Simulation summary

Q: What does r2SCAN meta-GGA give for Ti2Ta5B4N5 (space group P-6m2)?
A: The unit cell volume is 157.0 Å³, the number of formula units Z is 1 and the volume per atom is 9.810 Å³.

Task: estimate the r2SCAN meta-GGA result for Mg2Rh3Pt (space group P4/mmm).
Answer: unit cell volume 88.44 Å³ and number of formula units Z 1

Task: estimate the DFT (PBE) result for tetragonal AlMn2Ni (space group P4/mmm).
Answer: volume of the unit cell 142.7 Å³, number of atoms in the cell 12 and volume per atom 11.89 Å³

Q: What does DFT (PBEsol) give for monoclinic Cd2Pt3 (space group C2/m)?
A: The volume of the conventional unit cell is 162.9 Å³ and the number of formula units Z is 2.

Q: What does PET-OMAD-S (machine-learned potential) give for Ni3S2 (space group R32)?
A: The volume of the conventional unit cell (hexagonal axes) is 192.4 Å³, the number of formula units Z is 3 and the volume per atom is 12.83 Å³.

Task: estimate the DFT (PBEsol) result for cubic IrMo3 (space group Pm-3n).
Answer: volume of the conventional unit cell 120.6 Å³ and number of formula units Z 2

Task: estimate the DFT (PBEsol) result for B1 PbSe.
Answer: volume of the unit cell (8 atoms) 226.3 Å³

Q: What does r2SCAN meta-GGA give for hexagonal BeSiTi (space group P63/mmc)?
A: The unit cell volume (6 atoms) is 75.42 Å³.

Task: estimate the HSE06 hybrid DFT result for trigonal Al3InP3Sb (space group P3m1).
Answer: unit cell volume 190.5 Å³ and number of formula units Z 1

Q: What does r2SCAN meta-GGA give for hexagonal SbZr (space group P63/mmc)?
A: The unit-cell volume (Z = 2) is 102.2 Å³.

Q: What does r²SCAN-L give for hexagonal GaHf4InN2 (space group P-6m2)?
A: The unit cell volume is 128.5 Å³, the number of atoms in the cell is 8 and the volume per atom is 16.06 Å³.

Task: estimate the DFT (PBEsol) result for tetragonal Si2Ta2TiZr (space group P4mm).
Answer: cell volume (6 atoms) 102.1 Å³